Simulation summary

beta-NaGaO2, holes in the valence band by r2SCAN with spin–orbit coupling => Seebeck coefficient at 600 K and a carrier concentration of 1e+18 cm⁻³ 828 μV/K, Seebeck coefficient at 600 K and a carrier concentration of 1e+19 cm⁻³ 630 μV/K, Seebeck coefficient at 600 K and a carrier concentration of 1e+20 cm⁻³ 433 μV/K, Seebeck coefficient at 600 K and a carrier concentration of 1e+21 cm⁻³ 242 μV/K
barium indium telluride (Ba5InTe6) [C2/m, no. 12] by r2SCAN+rVV10 shifted to the HSE06 gap => n_∞ 2.97, high-frequency dielectric constant 8.81, refractive index at a wavelength of 589 nm 2.73, long-wavelength Δn 0.432, birefringence Δn at 589 nm 0.097, threshold energy for direct absorption of 1 per micrometer 0.54 eV
Ca1 Fe1 Mn2 O10 Sr3 [I4mm, no. 107] by r2SCAN+U => 11 component of the elastic stiffness tensor in Voigt notation 288 GPa, 12 component of the elastic stiffness tensor in Voigt notation 80.1 GPa, 13 component of the elastic stiffness tensor in Voigt notation 94.0 GPa, 33 component of the elastic stiffness tensor in Voigt notation 267 GPa, 44 component of the elastic stiffness tensor in Voigt notation 85.5 GPa, 66 component of the elastic stiffness tensor in Voigt notation 108 GPa
barium phosphide (BaP3) [C2/m, no. 12], at 300 K by DFT (r2SCAN) => lattice thermal conductivity along the a axis 4.3 W/m-K, lattice thermal conductivity κ_l in the b direction 2.8 W/m-K, c-axis phonon thermal conductivity k_ph 2.4 W/m-K
Ag2 Ba1 Ge1 S2 Se2 [C2, no. 5] by HSE06 with spin–orbit coupling => intrinsic carrier density at 600 K 7.3e+13 cm⁻³, intrinsic carrier density at 900 K 1e+16 cm⁻³
La3YO [Pm-3m] by r2SCAN+rVV10 => σ_abs/V for a small spherical nanoparticle in water at λ = 400–700 nm 19 μm²/μm³, σ_abs/V for a small spherical nanoparticle in water at λ = 700–1350 nm 4.6 μm²/μm³
Ge1 O4 Sr2 [P21/c, no. 14], vanadium at the germanium position by r2SCAN with HSE06 band edges => emission FWHM at 300 K for hole capture in charge state 0 0.77 eV
CoAu3Sn4 [P-3m1] by hybrid DFT (HSE06) => incompressibility 100 GPa
chromium manganese arsenide (CrMnAs) [P4/nmm, no. 129], vanadium at the manganese position, 1 in 8 by optPBE-vdW => N(E) within ~0.4 eV of E_F 0.924 states/eV per atom, spin polarization around the Fermi energy -1.69 %, net μ_spin per cell 1.613 μB, largest single-site spin moment (m_max) 2.684 μB
CaYMgZn [P4mm] by DFT (r2SCAN) => width of the hyperbolic region 0.00 eV, absorptive part ε_2 of the interband dielectric function averaged from 800 to 2500 nm 32
Y-Zn compound YZn5 [F-43m, no. 216] by optPBE-vdW => calculated electronic band gap 0.00 eV
Y2NpO6 [P42/mnm] by DFT (r2SCAN) => cell volume per atom 14.6 Å³ per atom
scandium bismuth oxide (ScBiO3) [Cc, no. 9], +3% biaxial strain in the (100) plane by DFT (r2SCAN) => strain energy 14.11 meV atom⁻¹, average in-plane stress (σ_xx + σ_yy)/2 (tensile > 0) 5.218 GPa
sodium gallium selenide (NaGaSe2) [I4/mcm, no. 140] by r2SCAN+rVV10 => incompressibility 34 GPa
indium aluminum sulfide (InAlS2) [C2/m, no. 12] by DFT (PBEsol) => N(E) within ~0.2 eV of E_F 0.060 states/eV per atom, modulus of rigidity (Hill average) 17.80 GPa, Young's modulus E in the Hill approximation 44.07 GPa, isotropic Poisson ratio (VRH) 0.238, longitudinal sound speed in the polycrystalline material 3.863 km s⁻¹, transverse sound velocity v_t of the polycrystalline aggregate 2.266 km s⁻¹
BaGa2O3S [Imm2], electrons by r2SCAN with spin–orbit coupling => peak relaxation-time-normalized power factor at 300 K 2.4 ×10¹⁰ W/(m K² s), peak relaxation-time-normalized power factor at 600 K 6.7 ×10¹⁰ W/(m K² s), peak relaxation-time-normalized power factor at 900 K 12 ×10¹⁰ W/(m K² s)
sodium silver neptunium chloride (NaAgNpCl6) [P-31c, no. 163] by r2SCAN+rVV10 => hole effective density of states (Nv) at 300 K 3.4e+20 cm⁻³, energy separation to the next valence band of the same spin 0.00 eV, energy offset to the valence-band maximum of the other spin channel 0.24 eV
B1 Ca2 Cl1 N2 [Pnma, no. 62] by r2SCAN with spin–orbit coupling => VB spin splitting 0.00 meV, valence-band linear Rashba/Dresselhaus spin-splitting coefficient 0.00 eV Å, conduction-band spin splitting Δ_c 0.00 meV, spin-splitting coefficient α for conduction electrons 0.00 eV Å
gold germanide (Au2Ge) [Pbcn, no. 60], (110)-oriented surface by DFT (r2SCAN) (remark: on (110), N next to Ge, H to Au) => r2SCAN NH3(g) dissociative chemisorption barrier 0.89 eV, NH3 dissociation barrier relative to the adsorbed molecule at the r2SCAN level 1.29 eV, energy of the NH3 dissociation transition state with the r2SCAN functional 0.887 eV, final-state energy for NH3 dissociation onto adjacent sites (r2SCAN) 0.56 eV
a-Sn22.1Ga6.5In4.3Zn3.3O63.8 by r2SCAN+rVV10 (remark: a learned potential made the glass) => k_min(300 K) in the Cahill-Pohl model 0.98 W/m-K, Cahill–Pohl κ_min in the high-temperature limit 1.1 W/m-K, longitudinal wave velocity 5.28 km s⁻¹, transverse elastic wave velocity 2.74 km s⁻¹
Y2GaSi2 [Immm] by DFT (r2SCAN) => e-ph coupling constant 0.453, mean free path of electrons at 300 K 6.392 nm
calcium yttrium magnesium oxide (CaY2MgO) [P4/mmm, no. 123] by DFT (r2SCAN) => principal component of the electric field gradient at the calcium site 0.31 ×10²¹ V/m², η of the EFG at Ca 0.00, Ca quadrupolar coupling magnitude 0.311 MHz, Ca NQR frequency ν_NQR (highest line) 0.067 MHz, principal component of the electric field gradient at the yttrium site -3.22 ×10²¹ V/m², η of the EFG at Y 0.65
spinel ZnGa2O4 by HSE06 with spin-orbit coupling where it matters, over all directions => effective mass of electrons 0.28 m_e
magnesium zinc telluride (MgZn5Te6) [P3m1, no. 156], -1.6% biaxial strain in the (10-10) plane by DFT (r2SCAN) => lowest optical phonon frequency at Γ (imaginary shown as negative) 23.04 1/cm, orientationally averaged electronic relative permittivity ε_r,∞ 7.258, polarization-averaged long-wavelength refractive index 2.694
potassium thallium technetium bromide (KTlTcBr6) [P-31c, no. 163] by r2SCAN+rVV10 => principal component of the electric field gradient at the technetium site 0.025 ×10²¹ V/m², η of the EFG at Tc 0.00, Tc quadrupolar coupling magnitude 0.077 MHz, Tc NQR frequency ν_NQR (highest line) 0.013 MHz, principal component of the electric field gradient at the bromine site 33.8 ×10²¹ V/m², η of the EFG at Br 0.17
O6 Si2 Sn1 [C2/c, no. 15], (110)-oriented surface by DFT (r2SCAN) => surface IP 7.58 eV
barium thorium arsenide (BaThAs2) [R-3m, no. 166] by r2SCAN+rVV10 => 5p orbital population per Ba atom (occupied states) 6.0, occupied Ba 5p band center relative to the valence band maximum -12.78 eV, 6d orbital population per Th atom (occupied states) 2.4, 5f orbital population per Th atom (occupied states) 0.5, occupied Th 5f band center relative to the valence band maximum -0.81 eV, 4s orbital population per As atom (occupied states) 1.6
melilite-type Ba2ZnGe2OS6, (100)-oriented surface, S-terminated, with Ba beneath, from the bulk band edges by hybrid DFT (HSE06) => surface IP 6.82 eV
palladium antimonide (PdSb2) [Pnnm, no. 58], -2.4% uniaxial strain along [010] by DFT (PBEsol) => N(E) within ~0.2 eV of E_F 0.370 states/eV per atom, strain energy 5.735 meV atom⁻¹, uniaxial stress (tension positive) -3.392 GPa
Al4 As1 Bi1 Sb2 [R3m, no. 160] by DFT (PBEsol) => lowest optical phonon frequency at Γ (imaginary shown as negative) 33.19 1/cm
Am1 As2 K3 S8 [C2/c, no. 15] by r2SCAN+rVV10 => energy above the ground-state hull 10 meV atom⁻¹, cohesive energy per atom 3.58 eV per atom, ρ_calc 3.36 g/cm^3, formation energy E_f calculated with spin–orbit coupling (SOC) -1.005 eV per atom
Sc-Nb-Pd compound ScNb2Pd [P4mm, no. 99] by DFT (r2SCAN) => magnetic moment 0.00 μ_B/atom